Simulation summary

compound	space group	case	theory	remark	result	experimental value
IrO3	Cmcm	-	HSE06+D3	-	volume per atom 12.2 Å3/atom	-
calcite calcium carbonate	-	-	diffusion Monte Carlo on cohesion (with LDA's fixed nodes, against r2SCAN+rVV10)	-	DMC correction to E_coh -0.17 eV atom⁻¹	-
1T-zirconium disulfide	-	-	r2SCAN	-	optical dielectric constant 7.53; lowest optical phonon frequency at Γ 158 cm-1; highest phonon frequency at Γ with the non-analytical term correction 347 cm-1; average frequency ω_avg of the polar lattice vibrations 159 cm-1	electronic permittivity 9.23 (in the basal plane, infrared reflectivity)
O8 Pt3 Zn2	C2/m, monoclinic	NM calculation	r2SCAN	-	calculated density 9.32 g/cm³; cohesive energy per atom 4.20 eV atom⁻¹	-
Ga1 Ir1 Mg1	I4mm, tetragonal	-	r2SCAN	-	E_f -0.45 eV atom⁻¹	-
Cu2 Ta1 Ti1	P-6m2, hexagonal	-	r2SCAN	-	basal-plane ρλ 9.605 10⁻¹⁶ Ω m²; bulk resistivity × MFP, c direction 8.634 10⁻¹⁶ Ω m²	-
B2 BeNi	-	-	PBE	-	volume per atom 8.9 Å3/atom	-
L11 PtCu	R-3m	-	r2SCAN	-	frequency of the lowest Γ-point optical mode (negative values denote imaginary frequencies) 113.8 cm-1	-
Ba2 N1 O3 Ta1	Immm, orthorhombic	-	a calculation of effective masses (r2SCAN on HSE06's structure, without spin-orbit coupling)	-	avg. m_h* 0.41 mₑ; electron DOS mass 1.09 mₑ; effective electron mass m_n* in the direction of lowest mass 0.17 mₑ; interband spacing to the next-higher band at the electron band edge 1.14 eV; m*_DOS,h 1.35 mₑ; hole effective mass in the lightest direction 0.16 mₑ	-
Cu1 Ir1 W2	Pmm2, orthorhombic	-	PBE	-	mean density of states in a window of roughly ±0.2 eV centred on E_F 0.661 states/eV per atom; average v_F 3.944 10⁵ m/s	-
Ca1 Mn3 Si2	P6/mmm, hexagonal	-	r2SCAN	-	calculated density 4.41 g/cm³; energy relative to the most stable decomposition products 94 meV per atom; cohesive energy per atom 3.85 eV atom⁻¹; density of states at the Fermi level 0.49 per eV per atom	-
B4 Ga1 Nb3	P-6m2, hexagonal	-	linear response in PBEsol	-	electron-phonon coupling strength 0.37	-
Bi1 Cu2 Te4 Tl3	C2/m, monoclinic	-	r2SCAN+rVV10	-	volume per atom 29.6 Å3/atom	-
Ca2NdPbN	P4/mmm	-	PBE	4f moments left out	magnetic moment 0.00 μB/atom	-
beta-silicon nitride	P63/m, hexagonal	+2.4% axial strain along [0001] at fixed cross-section	HSE06@PBE	-	calculated E_g^dir 5.600 eV	unstrained Si3N4 (c (cubic), Fd-3m): band gap 4.8 eV
B2 Cl9 Na3	P-1, triclinic	-	r2SCAN+rVV10	-	magnetic moment 0.00 μB/atom	-
Au5 Ga2 Nb1	Pmc21, orthorhombic	NM calculation	r2SCAN	-	K_0 127 GPa	-
B2 Rh3 Sc1	P6/mmm, hexagonal	-	r2SCAN	-	magnetic moment 0.00 μB/atom	-
CaPtSi3	I4mm	-	r2SCAN, from the optical spectrum	-	free-carrier plasma energy 4.82 eV	-
3R-molybdenum disulfide	R3m, rhombohedral	2D form, number of layers: 4	PET-OMat-S+D3(BJ) (machine-learned potential)	-	cleaving energy 0.50 J/m2	-
rutile FeF2	P42/mnm	start: HSE06	G₀W₀@HSE06	-	HSE06+G0W0 band gap 5.45 eV; smallest same-spin direct gap from G0W0 on top of HSE06 5.69 eV; exchange splitting of the conduction band minimum from G0W0 on top of HSE06 0.00 eV; VBM spin splitting (G0W0, HSE06 starting point) 0.00 eV	-
La2Bi	I4/mmm	-	PET-OMAD-S (machine-learned potential)	-	volume per atom 33.1 Å3/atom	-
C2 Hf1 Si1	P3m1, trigonal	-	LDA	-	K_0 180 GPa	-
Pd1 Pt1	P63/mmc, hexagonal	-	r2SCAN	-	magnetic moment 0.35 μB/atom	-